Simulation summary

| Formula | Symmetry | System | Functional | Result |
|---|---|---|---|---|
| Bi2InO4F | C2/m | +1.6% (001) biaxial strain, out-of-plane dimension fixed | r2SCAN meta-GGA | median ħω of optical transitions 6.643 eV; elastic strain energy 4.655 meV/atom; average in-plane stress (tensile positive) 3.673 GPa |
| TiO2-II | - | - | GGA-PBEsol | median ħω of optical transitions 4.928 eV |